Computed values

Na3Sr2F7 (space group I4/mmm) by DFT (r2SCAN) -> conduction-band effective mass parallel to the ab plane 0.65 m_0, electron effective mass along [001] 1.1 m_0